With r2SCAN+rVV10, we obtain for BaAg2VSe3S in P1 a maximum ρλ over the transport axes of 282 ×10⁻¹⁶ Ω m² and a transport spin polarization Pt of -9 %.
With r2SCAN+rVV10, we obtain for monoclinic La6GeTe5 in C2/m a maximum ρλ over the transport axes of 24.3 ×10⁻¹⁶ Ω m².
With r2SCAN, we obtain for tetragonal LaNbGe in I4/mmm a maximum ρλ over the transport axes of 64.1 ×10⁻¹⁶ Ω m².
With r2SCAN, we obtain for tetragonal Ti8FeCu3 in P4/mmm a maximum ρλ over the transport axes of 39.3 ×10⁻¹⁶ Ω m².
With r2SCAN, we obtain for LaAu3Al in P63/mmc a maximum ρλ over the transport axes of 14.1 ×10⁻¹⁶ Ω m².
Calculations on orthorhombic La3NiSn7 in Amm2 with r2SCAN yield a maximum ρλ over the transport axes of 48.2 ×10⁻¹⁶ Ω m².
Calculations on tetragonal Sm2CoGa8 in P4/mmm with r2SCAN yield a maximum ρλ over the transport axes of 32.3 ×10⁻¹⁶ Ω m².
Calculations on tetragonal Sc4Ni3Zn in P4/mmm with r2SCAN yield a maximum ρλ over the transport axes of 9.36 ×10⁻¹⁶ Ω m².
With r2SCAN, we obtain for monoclinic Zn7Ga3 in C2/m a maximum ρλ over the transport axes of 15.5 ×10⁻¹⁶ Ω m².
With r2SCAN, we obtain for orthorhombic Ta3Nb2Ru in Imma a maximum ρλ over the transport axes of 11.1 ×10⁻¹⁶ Ω m².
With r2SCAN, we obtain for tetragonal LaRh2Si2 in P4/nmm a maximum ρλ over the transport axes of 45.3 ×10⁻¹⁶ Ω m².
Calculations on tetragonal Y5Pd4Pt in P4/mmm with r2SCAN yield a maximum ρλ over the transport axes of 11.3 ×10⁻¹⁶ Ω m².
With r2SCAN, we obtain for tetragonal NbMo3 in P4/mmm a maximum ρλ over the transport axes of 8.24 ×10⁻¹⁶ Ω m².
Calculations on rhombohedral Ag2GaAl2 in R-3m with r2SCAN yield a maximum ρλ over the transport axes of 14.2 ×10⁻¹⁶ Ω m².
With r2SCAN, we obtain for YMnC2 in Amm2 a maximum ρλ over the transport axes of 33.8 ×10⁻¹⁶ Ω m² and a transport spin polarization Pt of -7 %.
With r2SCAN, we obtain for CaFeZnP in P4/nmm a maximum ρλ over the transport axes of 43.9 ×10⁻¹⁶ Ω m².
With r2SCAN, we obtain for Y6CP2Te3 in C2/m a maximum ρλ over the transport axes of 59.6 ×10⁻¹⁶ Ω m².
With r2SCAN, we obtain for LaNi2B in P6222 a maximum ρλ over the transport axes of 26.1 ×10⁻¹⁶ Ω m².
Calculations on orthorhombic CaNi2Si in Pmmn with r2SCAN yield a maximum ρλ over the transport axes of 139 ×10⁻¹⁶ Ω m².
Calculations on rhombohedral Rb7N12Se in R-3 with r2SCAN yield a maximum ρλ over the transport axes of 107 ×10⁻¹⁶ Ω m² and a transport spin polarization Pt of 100 %.
Calculations on tetragonal BaInGa in P4/nmm with r2SCAN yield a maximum ρλ over the transport axes of 262 ×10⁻¹⁶ Ω m².
With r2SCAN, we obtain for tetragonal Co2RuInN in P4/mmm a maximum ρλ over the transport axes of 30.2 ×10⁻¹⁶ Ω m² and a transport spin polarization Pt of -12 %.
Calculations on SrMg4In4 in P42/nmc with r2SCAN yield a maximum ρλ over the transport axes of 85.4 ×10⁻¹⁶ Ω m².
With r2SCAN, we obtain for CaPd2AsP in I4/mmm a maximum ρλ over the transport axes of 27.3 ×10⁻¹⁶ Ω m².